First-principles data

crystal & theory & remark & result \\
\hline
tetragonal Hf3Si2(100) grown on cubic YPt2(110) & r²SCAN+rVV10 & - & work of separation 3.98 J/m²; shortest distance across 2.37 Å; contact potential -0.97 eV \\
Pmmn Ag3Sn(100) on P6/mmm NbB2(0001) & r²SCAN+rVV10 & - & work of separation 3.62 J/m²; shortest distance across 2.94 Å; contact potential -0.14 eV \\
trigonal MgAl2C2(0001) grown on cubic BaSnO3(100) & r²SCAN+rVV10 & - & work of separation 2.30 J/m²; shortest distance across 1.85 Å; interface dipole 0.261 eV \\
orthorhombic PtSi(100) grown on tetragonal TiAlN2(001) [rock salt (100)] & r²SCAN+rVV10 & - & work of separation 2.69 J/m²; shortest distance across 1.89 Å; contact potential 3.47 eV \\
cubic PbF2(110) grown on cubic ZnTe(110) & r²SCAN+rVV10 & - & work of separation 0.626 J/m²; shortest distance across 1.97 Å; interface dipole -1.31 eV \\
orthorhombic NaMgF3(010) grown on orthorhombic BiVO4(010) & r²SCAN+rVV10 & - & work of separation 1.14 J/m²; shortest distance across 2.11 Å; interface dipole -0.217 eV \\
orthorhombic RuP2(010) grown on cubic AlP(111)A & r²SCAN+rVV10 & - & work of separation 1.61 J/m²; shortest distance across 2.21 Å; interface dipole -0.18 eV \\
rhombohedral KLaS2(0001) grown on hexagonal WSe2(0001) & r²SCAN+rVV10 & - & work of separation 0.202 J/m²; shortest distance across 3.29 Å; interface dipole -1.10 eV \\
rhombohedral IrF3(10-14) grown on cubic BaSnO3(110) & r²SCAN+rVV10 & - & work of separation 2.91 J/m²; shortest distance across 1.97 Å; interface dipole 2.10 eV \\
Nb2O5(111) covered by Sn(100) & r²SCAN+rVV10 & this method failed a lab check: a work of adhesion's change between two substrates & work of separation 0.51 J/m²; work of adhesion (at most twice the metal's surface energy) 0.51 J/m²; contact angle 98 degrees \\
orthorhombic CaCl2(100) grown on cubic GaAs(110), coincidence cell 2 & r²SCAN+rVV10 & - & work of separation 0.403 J/m²; shortest distance across 2.32 Å; interface dipole 0.455 eV \\
P4/mmm MnPt(110) on P63/mmc TlInS2(10-10) & r²SCAN+rVV10 & this method failed a lab check: work of separation & work of separation 1.59 J/m² \\